Simulation summary

* Sc2V2GeSi (space group P4mm): GGA-PBEsol (remark: another spin order may be lower) magnetic moment per formula unit 0.62 μB
* Nb<sub>3</sub>Br<sub>7</sub>Cl (space group P3m1): r2SCAN+rVV10 magnetic moment per formula unit 0.00 μB
* LiNbMoB<sub>6</sub> (space group R3m): r²SCAN magnetic moment per formula unit 0.00 μB
* NbFeNiIr (space group Pmmm): r²SCAN magnetic moment per formula unit 1.83 μB
* MgYFe4 (space group F-43m): PBEsol+SOC magnetic moment per formula unit 8.29 μB
* KScO<sub>2</sub> (space group I-42d): r²SCAN magnetic moment per formula unit 0.00 μB
* La<sub>4</sub>Si<sub>2</sub>PO<sub>8</sub>Cl (space group P2<sub>1</sub>/m): r²SCAN magnetic moment per formula unit 0.00 μB
* Mn<sub>2</sub>FeAl (space group P4/mmm): PBEsol+SOC (remark: another spin order may be lower) magnetic moment per formula unit 5.38 μB
* CaPt<sub>4</sub>Si<sub>3</sub> (space group P4/mmm): r²SCAN magnetic moment per formula unit 0.00 μB
* CdGaAlTe<sub>4</sub> (space group Pc): r2SCAN+rVV10 magnetic moment per formula unit 0.00 μB
* Ni<sub>2</sub>MoO<sub>6</sub> (space group P4<sub>2</sub>/mnm): r2SCAN+U magnetic moment per formula unit 0.00 μB
* SrMn4O8 (space group R-3m): WC magnetic moment per formula unit 10.00 μB
* Heusler MnRu<sub>2</sub>Ga (space group Fm-3m): r²SCAN (remark: not the ground state) magnetic moment per formula unit 2.20 μB
* PbZrO<sub>3</sub> (space group Amm2): r²SCAN magnetic moment per formula unit 0.00 μB
* Fe<sub>2</sub>ZrSn<sub>2</sub> (space group I4/mmm): AM05 (remark: another spin order may be lower) magnetic moment per formula unit 5.08 μB
* Pd<sub>5</sub>AlSi (space group P4/mmm): r²SCAN magnetic moment per formula unit 0.00 μB
* Nd<sub>2</sub>TiO<sub>5</sub> (space group Pnma): r²SCAN (remark: 4f moments left out) magnetic moment per formula unit 0.00 μB
* AgIr<sub>2</sub>S<sub>4</sub> (space group P2/m): r²SCAN magnetic moment per formula unit 0.00 μB
* MnCo<sub>2</sub>As (space group Cmcm): r²SCAN magnetic moment per formula unit 0.00 μB
* GdNbO<sub>4</sub> (space group I4<sub>1</sub>/a): r2SCAN+SOC (remark: other calculations of this phase find no net moment) magnetic moment per formula unit 6.98 μB
* CoCrO(AsO4) (space group C2/c): r²SCAN magnetic moment per formula unit 0.00 μB
* SrMnGa<sub>2</sub>Ge (space group P4/nmm): r²SCAN magnetic moment per formula unit 0.00 μB
* TiPd<sub>3</sub>Zn<sub>2</sub> (space group P-3m1): r²SCAN (remark: the magnetic order is undecided) magnetic moment per formula unit 0.00 μB
* LiCuGa2Te4 (space group I-4): HSE magnetic moment per formula unit 0.00 μB
* Fe<sub>3</sub>Mo (space group Pm-3n): GGA-PBEsol magnetic moment per formula unit 5.53 μB
* Tb<sub>5</sub>AsS<sub>5</sub> (space group C2/m): r²SCAN (remark: 4f moments left out) magnetic moment per formula unit 0.00 μB
* KLiNpF<sub>6</sub> (space group P-31c): r²SCAN magnetic moment per formula unit 3.00 μB
* CdMnO<sub>3</sub> (space group I4/mcm): DFT-LDA magnetic moment per formula unit 0.00 μB
* GdSnN (space group P4/nmm): PBEsol+SOC (remark: another spin order may be lower) magnetic moment per formula unit 6.55 μB
* CoNpI<sub>6</sub> (space group C2/m): r2SCAN+U+rVV10 magnetic moment per formula unit 0.00 μB
* NaBiCl4 (space group P2/c): r²SCAN magnetic moment per formula unit 0.00 μB
* SrCaMn(PO<sub>4</sub>)<sub>2</sub> (space group P-1): r2SCAN+U magnetic moment per formula unit 0.00 μB